First-principles data

## tetragonal BaCo2Si2 (I4/mmm, No. 139)
r²SCAN results
cell volume V (10 atoms): 188.3 Å³

## tetragonal NiP3Rh4Y2 (P-4m2, No. 115)
r²SCAN results
cell volume V (10 atoms): 157.4 Å³

## Rb2SeCl3I3 (R3m)
PBEsol results
cell volume V (hexagonal axes): 946.1 Å³
number of formula units Z: 3

## rhombohedral Cd3S3SnTe (R3m, No. 160)
r²SCAN results
cell volume V (hexagonal axes, 24 atoms): 681.9 Å³

## tetragonal CuIn5Y (P4/mmm, No. 123)
r2SCAN+SOC results
cell volume V: 161.8 Å³
number of formula units Z: 1

## tetragonal H2Pd2Pt (I4/mmm, No. 139)
r²SCAN results
cell volume V: 103.0 Å³
number of atoms in the cell: 10
volume per atom: 10.30 Å³

## tetragonal Fe2GeMn2 (I4/mmm, No. 139)
r²SCAN results
cell volume V (10 atoms): 128.5 Å³

## double perovskite CaMoO6Sr2
PBE results
cell volume V: 282.2 Å³
number of atoms in the cell: 20